DFT results

1. Zr3NiPdAuAl3 in #174: r2SCAN field gradient Vzz (Zr) -5.45 ×10²¹ V/m², field gradient's asymmetry (Zr) 0.97, quadrupole coupling size (Zr) 23.2 MHz, highest NQR line (Zr) 6.17 MHz, field gradient Vzz (Ni) -2.78 ×10²¹ V/m², field gradient's asymmetry (Ni) 0.00
2. Ba5V3O12F in P63/m, F vacancy: r²SCAN with HSE06 band edges zero phonon line (hole capture at charge 0) 4.55 eV, relaxation energy (hole capture at charge 0) 0.70 eV, mean phonon energy (hole capture at charge 0) 42 meV, lower bound on the Huang Rhys factor (hole capture at charge 0) 16.7, classical barrier to nonradiative capture (hole capture at charge 0) 5.35 eV, emission peak if radiative (hole capture at charge 0) 3.86 eV
3. Pt3Pd in #65: AM05 volume 15 Å³/atom
4. ordered Zr2Si0.5Ge0.5 in #74: r2SCAN lowest optical phonon at the zone centre (negative if imaginary) 82.06 cm⁻¹
5. Al6P3As2Sb in #25: PET-MAD-S 1.6 (machine-learned potential) lowest optical phonon at the zone centre (negative if imaginary) 59.93 cm⁻¹, mean lattice thermal conductivity at 300 K 31.97 W/(m K), mean lattice thermal conductivity at 300 K with a single isotope of each element 32.23 W/(m K)
6. VAl4C4 in #11, double counting: fixed, bands: pbesol, kelvin: 600: PBEsol+DMFT at 600 K with a fixed double counting, paramagnetic paramagnet's gap by DMFT 0.0 eV, mass enhancement by DMFT 1.41, electronic heat capacity coefficient γ by DMFT, per formula unit 15.3 mJ/(mol K²), paramagnet's largest lasting local moment along one axis by DMFT 0.51 μB, largest instantaneous local moment along one axis by DMFT 1.85 μB
7. corundum (aluminum oxide), aluminum-site yttrium, in the growth regime where the defect forms most readily: r²SCAN with HSE06 band edges formation energy with Fermi level at valence band top (charge +1) 1.77 eV, formation energy with Fermi level at valence band top (charge 0) 2.97 eV, formation energy with Fermi level at valence band top (charge -1) 11.57 eV, formation energy with Fermi level at valence band top (charge -2) 19.80 eV
8. RbMoO2(AsO4) in #70: r2SCAN electron effective mass 1.60 m_e
9. PbS (lead(II) sulfide) in #11, at a pressure of 1.5 GPa: DD-RSH-CAM computed band gap 1.1 eV [lab value: PbS (cubic, Fm-3m) at ambient pressure: band gap = 0.41 eV (298 K)]
10. Ag2In2SeS3 in C2: r²SCAN+rVV10 rms displacement along one axis at 298 K (Ag) 0.202 Å, rms displacement along one axis at 298 K (In) 0.133 Å, rms displacement along one axis at 298 K (Se) 0.143 Å, rms displacement along one axis at 298 K (S) 0.140 Å
11. La2ScIr4Ga3 in #115: r2SCAN volume 20 Å³/atom
12. Co3Sn4 in #12: r2SCAN density 8.62 g/cm³
13. MgGa2SiAs4 in #121: PET-OMat-S+D3(BJ) (machine-learned potential) volume 23 Å³/atom
14. CdTe (cadmium telluride), antimony hopping between interstitial positions, zinc-blende, q = +1: RPA+ on r²SCAN's orbitals (remark: The search reached its limit of time before it had tried every likely hop, so a lower path is likelier than usual; r2SCAN's gap at that k-point is only 0.37 eV in one structure, and the RPA is unsure at small gaps; this method missed its lab check) migration barrier (in all three dimensions) 0.59 eV
15. FrRbAt2O6 in #6: r2SCAN mean Bader charge (Fr) 0.87 e, mean Bader charge (Rb) 0.88 e, mean Bader charge (At) 2.67 e, mean Bader charge (O) -1.18 e
16. TlAgBiBr6 in #163: r²SCAN+rVV10 states at the Fermi level per eV per atom of its element (Tl 6s) 1.25, states at the Fermi level per eV per atom of its element (Tl 6p) 0.038, states at the Fermi level per eV per atom of its element (Ag 4d) 0.62, states at the Fermi level per eV per atom of its element (Bi 6s) 0.081, states at the Fermi level per eV per atom of its element (Bi 6p) 0.097, states at the Fermi level per eV per atom of its element (Br 4p) 0.55
17. URhSn in P-62m: PBEsol formation energy -0.4 eV/atom
18. La3CuSiS7 in #173, lanthanum vacancy: r²SCAN with HSE06 band edges (remark: further charges may be stable) transition level above valence band (-2/-3) 1.41 eV, transition level below conduction band (-2/-3) 1.26 eV
19. VCl3·6H2O in P21/c: r²SCAN+U+rVV10 other spins edge below the valence band top 1.22 eV, other spins edge above the conduction band bottom 1.26 eV
20. Fe8Co2Si in #12: r2SCAN formation energy -0.1 eV/atom
21. Ba3Sr4Ca5 in P-1: r2SCAN plasma frequency 1.40 eV, rms Fermi velocity 2.00 ×10⁵ m/s, lowest plasma frequency 1.24 eV, highest plasma frequency 1.53 eV
22. Sc4SbGaN2 in #187: PET-OMat-S (machine-learned potential) (remark: without LO-TO splitting) highest zone-center phonon 450 cm-1
23. Mg2B24C in #118: r2SCAN highest polar longitudinal frequency 1117 cm-1
24. CdTl4P4S in #160, at a pressure of 1 GPa: HSE06 volume 27 Å³/atom